r2SCAN run on Ti4MoNi [P4/mmm, tetragonal] finished: unit-cell volume (6 atoms) = 92.06 Å³